First-principles data

CdZn(SCN)4 (P1) / DFT (r2SCAN) / density 2.06 g/cm³ / cohesive energy 4.52 eV/atom
Ni3OsO6 (R3) / r²SCAN+U / density 7.59 g/cm³ / energy above competing phases 41 meV/atom / states at Fermi level 0.24 per eV per atom
barium titanate (P63/mmc) / r²SCAN+rVV10 / density 5.77 g/cm³ / energy above competing phases 40 meV/atom / cohesive energy 6.59 eV/atom [measured: BaTiO3 (P4mm): density 6.017 g/cm³ (theoretical (fully dense) density)]
potassium iodate (Cm) / DFT (r2SCAN) / density 4.00 g/cm³ / energy above competing phases -95 meV/atom / cohesive energy 3.12 eV/atom [measured: KIO3 (triclinic, P1): density 3.89 g/cm³]
Zr2BN (Cmcm) / r²SCAN+rVV10 / density 6.71 g/cm³ / energy above competing phases 36 meV/atom / cohesive energy 7.16 eV/atom / states at Fermi level 0.30 per eV per atom
NaLi3N4 (Pmmm), no spin / DFT (r2SCAN) / density 1.92 g/cm³ / cohesive energy 3.40 eV/atom / states at Fermi level 0.20 per eV per atom
chromium(III) chloride (R-3c) / r²SCAN+rVV10 / density 3.27 g/cm³ / energy above competing phases 116 meV/atom / cohesive energy 3.40 eV/atom [measured: CrCl3 (phase not stated): density 2.8 g/cm³, cohesive energy 3.19 eV per atom (heats of formation)]
LiSmSe2 (R-3m) / DFT-PBE / density 5.38 g/cm³
W2ReB2C (Cmmm) / BEEF-vdW / density 15.47 g/cm³ / states at Fermi level 0.38 per eV per atom
CH3PCl3 (P1) / DFT (r2SCAN) / density 1.58 g/cm³ / energy above competing phases 4 meV/atom / cohesive energy 3.27 eV/atom
defect chalcopyrite zinc thiogallate / r²SCAN+rVV10 / density 3.84 g/cm³ / cohesive energy 3.76 eV/atom [measured: density 3.8 g/cm³ (defect chalcopyrite, structure uncertain)]
Ra2AgO3 (C2/m) / DFT (r2SCAN) / density 8.53 g/cm³ / energy above competing phases -57 meV/atom / cohesive energy 4.29 eV/atom